{"formula": "Cu2O", "sg": "Pn-3m", "case": "Na on Cu's site next to interstitial H", "xc": "HSE06", "E_bind for (Na(Cu)-Hᵢ)⁺¹ formed from Na(Cu)⁰ + Hᵢ⁺¹ (energy released on pairing) [eV]": 0.48, "E_bind for (Na(Cu)-Hᵢ)⁰ formed from Na(Cu)⁰ + Hᵢ⁰ (energy released on pairing) [eV]": 0.15}